Simulation summary

zinc aluminate spinel by r²SCAN => nearest-neighbour bond length d(Al–O) 1.91 Å, nearest-neighbour bond length d(Zn–O) 1.95 Å
SrAg6As2 (P4/mmm) by WC => DOS within ~0.4 eV of E_F 0.314 states/eV per atom
TiFeCuSn (F-43m) by r²SCAN => reflectivity (450 nm) 46 %, reflectivity (550 nm) 45 %, reflectivity (633 nm) 44 %, reflectivity (650 nm) 44 %
(10-11)-oriented BaSrMn2O6 surface (P63/mmc), terminated by BaO2 (out of BaO3), with Sr beneath, from the bulk band edges by r2SCAN+U => surface electron affinity χ 2.40 eV
Ca5Pd2Ag2 (Cmce) by r²SCAN => plasma frequency 3.11 eV, RMS Fermi velocity 4.12 ×10⁵ m/s, ρ_0 × λ 22.7 ×10⁻¹⁶ Ω m², ħω_p,min 2.94 eV, largest intraband plasma frequency 3.31 eV, ρ × λ (best axis) 19.4 ×10⁻¹⁶ Ω m²
Cs2La2SSe3 (P3m1), arsenic atom occupying a selenium lattice site (site 2 of 3), x_As = 8.33% by Hartree-Fock => total spin moment m_s of the cell 1 μB, largest local spin magnetic moment μ_spin 0.395 μB
YGaCl4 (C2/c) by r²SCAN => electronic band gap at the r2SCAN level without SOC 3.77 eV
GdTaO3 (Amm2) by HSE06 => calculated direct gap E_g^dir 2.47 eV, calculated band gap with SOC 2.35 eV
Zr4PdZn (P4/mmm) by HSE06 (remark: without LO-TO splitting) => ω_max(Γ) 216 1/cm
Gd2MgGeO6 (R-3) by HSE06 => calculated band gap 6.65 eV
Rb5UO5 (C2/m) by r2SCAN+U => ΔH_f -2.16 eV/atom
TaMnNi5Rh (Pmmm), +1.6% uniaxial strain along [010] by SCAN => cell volume per atom 12.0 Å³ per atom